Crystal, Case, lab value, Theory, Remark, Result
Nb3Sn in contact with diamond(110), -, -, r2SCAN with HSE06 band edges, this method failed its lab check, Schottky barrier Φn 4.30 eV; Schottky barrier Φp 1.00 eV
Al in contact with CdTe(001), -, "Al on CdTe: Schottky barrier for electrons = 0.76 eV (n-type), Schottky barrier for holes = 0.68 eV (interface Fermi level relative to valence band maximum)", r2SCAN with HSE06 band edges, this method failed a lab check: a barrier's change between two contacts on one III–V crystal; this method failed a lab check: a barrier's change between two nitrides or other such compounds on Si or Ge, Schottky barrier Φn 0.11 eV; Schottky barrier Φp 1.13 eV
a-La0.9Ca0.1O1.45–4H-SiC interface, -, -, r2SCAN with hybrid band edges, a learned potential made the glass; this method failed a lab check: barrier for electrons, conduction band discontinuity (barrier for electrons) -0.260 eV
VSi2 in contact with InP(001), -, -, r2SCAN with HSE06 band edges, this method failed a lab check: a barrier's change between two contacts on one III–V crystal; this method failed a lab check: a barrier's change between two nitrides or other such compounds on Si or Ge, Schottky barrier Φn 0.31 eV; Schottky barrier Φp 1.03 eV
C40 NbGe2(10-10)/tetragonal AlInP2(100) [zincblende (110)] interface, -, -, r2SCAN+rVV10 with HSE06 band edges, this method failed a lab check: a barrier's change between two metals on one substrate, Schottky barrier Φn 0.97 eV; Schottky barrier Φp 1.22 eV
"C49-TiSi2 in contact with Si(001), with As segregation", -, -, r2SCAN with HSE06 band edges, this method failed its lab check, Schottky barrier Φn 0.59 eV; Schottky barrier Φp 0.53 eV
PdBi2 on β-Ga2O3(001), -, -, r2SCAN with HSE06 band edges, this method failed its lab check, Schottky barrier Φn 1.16 eV; Schottky barrier Φp 3.02 eV
YSi on Ge(110), -, -, r2SCAN with HSE06 band edges, -, Schottky barrier Φn 0.44 eV; Schottky barrier Φp 0.22 eV
V5Si3 in contact with InGaAs2(110), -, -, r2SCAN with HSE06 band edges, this method failed its lab check, Schottky barrier Φn -0.11 eV; Schottky barrier Φp 0.63 eV
HfSi in contact with Ga2AsSb(110), -, -, r2SCAN with HSE06 band edges, this method failed a lab check: a barrier's change between two contacts on one III–V crystal; this method failed a lab check: a barrier's change between two nitrides or other such compounds on Si or Ge, Schottky barrier Φn 0.03 eV; Schottky barrier Φp 0.38 eV
"W5Si3 on Si(111), with segregated Pt", -, -, r2SCAN with HSE06 band edges, this method failed its lab check, Schottky barrier Φn 0.70 eV; Schottky barrier Φp 0.42 eV
Pt(001) on CaO(001) (rock salt structure), -, -, r2SCAN+rVV10 with HSE06 band edges, -, Schottky barrier Φn 3.33 eV
cubic TbHg(110)/monoclinic BaBiO3(111) interface, -, -, r2SCAN+rVV10 with HSE06 band edges, this method failed a lab check: a barrier's change between two metals on one substrate; 4f levels left out, Schottky barrier Φn -0.436 eV; Schottky barrier Φp 1.02 eV
Ta5Si3 in contact with InAs(001), -, -, r2SCAN with HSE06 band edges, this method failed its lab check, Schottky barrier Φn -0.24 eV; Schottky barrier Φp 0.49 eV
YH2 in contact with InP(001), -, -, r2SCAN with HSE06 band edges, this method failed its lab check, Schottky barrier Φn 0.07 eV; Schottky barrier Φp 1.27 eV
a-Hf0.9Si0.1O2–Si3Ge interface, -, -, r2SCAN with hybrid band edges, a learned potential made the glass; this method failed its lab check, conduction band discontinuity (barrier for electrons) 2.022 eV; valence band discontinuity (barrier for holes) 3.543 eV
TaGe2 in contact with 6H-SiC(000-1), -, -, r2SCAN with HSE06 band edges, this method failed its lab check, Schottky barrier Φn 1.68 eV; Schottky barrier Φp 1.23 eV
bcc Nb(110)/cubic CsCl(110) interface, -, -, r2SCAN+rVV10 with HSE06 band edges, this method failed a lab check: a barrier's change between two metals on one substrate, Schottky barrier Φn 1.41 eV; Schottky barrier Φp 5.18 eV
"Ni2Si in contact with Si(110), with Mg segregation", -, -, r2SCAN with HSE06 band edges, this method failed its lab check, Schottky barrier Φn 0.44 eV; Schottky barrier Φp 0.68 eV
I4/mcm Ta2Si(101) on P2/c InTaO4(010), -, -, r2SCAN+rVV10 with HSE06 band edges, this method failed a lab check: a barrier's change between two metals on one substrate, Schottky barrier Φn 1.09 eV; Schottky barrier Φp 4.27 eV
β-W(110)/monoclinic As2Se3(010) interface, -, -, r2SCAN+rVV10 with HSE06 band edges, this method failed a lab check: a barrier's change between two metals on one substrate, Schottky barrier Φn 0.93 eV; Schottky barrier Φp 1.03 eV
C49-TiSi2(131)/Si(111) interface with B substituted for Si, at a coverage of 1.3 × 10¹⁴ atoms cm⁻², -, HSE06, another sort of site lies lower; an idealized interface; the same calculation in r2SCAN failed its lab check, ΦBn 0.94 eV; hole Schottky barrier height 0.21 eV
cubic ScSe(100)/orthorhombic Sr2PdO3(101) interface, -, -, r2SCAN+rVV10 with HSE06 band edges, this method failed a lab check: a barrier's change between two metals on one substrate, Schottky barrier Φn 0.319 eV; Schottky barrier Φp 1.71 eV
YSe in contact with SiGe(110), -, -, r2SCAN with HSE06 band edges, this method failed its lab check, Schottky barrier Φn 0.81 eV; Schottky barrier Φp 0.22 eV
Pt(001)–In2O3(110) (bixbyite structure) interface, -, -, r2SCAN+rVV10 with HSE06 band edges, -, Schottky barrier Φn 0.24 eV
fcc Al(100)/tetragonal MgAs4(101) interface, -, -, r2SCAN+rVV10 with HSE06 band edges, this method failed a lab check: a barrier's change between two metals on one substrate, Schottky barrier Φn 0.587 eV; Schottky barrier Φp 0.816 eV
rhombohedral B13C2(0001)/cubic K2SiF6(111) interface, -, -, r2SCAN+rVV10 with HSE06 band edges, this method failed a lab check: a barrier's change between two metals on one substrate, Schottky barrier Φn 5.63 eV; Schottky barrier Φp 4.57 eV
bcc W(110)/pyrochlore La2Zr2O7(110) interface, -, -, r2SCAN+rVV10 with HSE06 band edges, this method failed a lab check: a barrier's change between two metals on one substrate, Schottky barrier Φn 1.92 eV; Schottky barrier Φp 3.63 eV
cubic YPd3(111)/antifluorite Na2O(111) interface, -, -, r2SCAN+rVV10 with HSE06 band edges, this method failed a lab check: a barrier's change between two metals on one substrate, Schottky barrier Φn 1.44 eV; Schottky barrier Φp 2.15 eV
Fm-3m Fe3Si(110) on Pnma Sb2Se3(100), -, -, r2SCAN+rVV10 with HSE06 band edges, this method failed a lab check: a barrier's change between two metals on one substrate, Schottky barrier Φn 0.41 eV; Schottky barrier Φp 0.93 eV
YIr2 in contact with Ge(111), -, -, r2SCAN with HSE06 band edges, this method failed its lab check, Schottky barrier Φn 0.39 eV; Schottky barrier Φp 0.27 eV
"Er3Si5 in contact with Si(110), with Zr segregation", -, -, r2SCAN with HSE06 band edges, this method failed its lab check; 4f levels left out, Schottky barrier Φn 0.55 eV; Schottky barrier Φp 0.57 eV